DFT results

GGA-PBEsol predicts that Ga1 Pd1 Sc1 (#62) has a formation energy of -0.89 eV atom⁻¹. r²SCAN predicts that Ag1 Pd1 Sn4 (#123) has a formation energy of -0.10 eV atom⁻¹. r2SCAN+rVV10 predicts that Ba2 Ga1 La1 Se5 (#2) has a formation energy of -1.96 eV atom⁻¹. GGA-PBEsol predicts that Fe1 Mn4 N2 Ti2 V1 (#139) (remark: doubtful) has a formation energy of -0.45 eV atom⁻¹.